Computed values

DFT (LDA) gives ordered Ba1.25Sr0.75ZnS3 (Pm, monoclinic) (remark: doubtful: it includes the strain energy of another functional's geometry) a formation energy referenced to the Pnma phases of Sr2ZnS3 and Ba2ZnS3 of 1.714 meV/atom.